First-principles data

[r²SCAN+rVV10 with HSE06 band edges] cubic Ge (111)/t-HfO2 (101) heterostructure, lattice match 2: valence band step from HfO2 to Ge = 5.17 eV, conduction band step from HfO2 to Ge = -0.468 eV [experiment: the interface of Ge with HfO2: valence band offset = 3 eV (Ge's edge is the higher, MOCVD film, internal photoemission), conduction band offset = 2 eV (HfO2's edge is the higher, MOCVD film, internal photoemission)]
[r²SCAN+rVV10] trigonal radium magnesium bismuth hydride (RaMgBiH) (space group P3m1): mean Bader basin volume V_Bader of Ra = 33.3 Å3, mean Bader basin volume V_Bader of Mg = 7.9 Å3, mean Bader basin volume V_Bader of Bi = 57.2 Å3, mean Bader basin volume V_Bader of H = 13.7 Å3
[r²SCAN] tetragonal iron boride (Fe2B) (space group I4/mcm), 120° spiral magnetic order: computed bandgap = 0.00 eV [experiment: Fe2B (I4/mcm): band gap = 0 eV (a metal, no gap)]
[HSE12s] Ag3Cu, (110) film, about 8 Å thick ({100} on the underlying cubic axes), with Au for the outermost Ag: computed bandgap = 0.00 eV
[PBEsol] gupeiite (Fe3Si): resistivity ρ at 300 K = 26.0 μΩ-cm [experiment: resistivity = 130 μΩ cm (298 K)]
[r²SCAN] tetragonal GeMn2Rh2SiTi2 (space group P-4m2): Ge 4s orbital occupancy per atom = 1.3, centroid of the occupied Ge 4s PDOS (E_VBM = 0) = -10.33 eV, Ge 4p orbital occupancy per atom = 3.1, centroid of the occupied Ge 4p PDOS (E_VBM = 0) = -4.62 eV, Si 3p orbital occupancy per atom = 3.0, centroid of the occupied Si 3p PDOS (E_VBM = 0) = -4.58 eV
[PBEsol+DMFT at 600 K with a fixed double counting, paramagnetic] orthorhombic intermetallic Y5Co5Ga (space group Cmcm): charge gap of the paramagnetic DMFT solution = 0.0 eV, m*/m_DFT from DMFT = 1.43, DMFT electronic specific heat coefficient per formula unit = 41.7 mJ/(mol K²), largest equal-time local moment ⟨m_z²⟩^(1/2) from dynamical mean-field theory (DMFT) = 1.48 μ_B, DMFT long-time local moment along one axis in the paramagnetic state, maximum over sites = 0.40 μ_B
[PBEsol] CsNa2Bi (space group Pmmn) (remark: without LO-TO splitting): highest optical phonon frequency at Γ = 177 cm^-1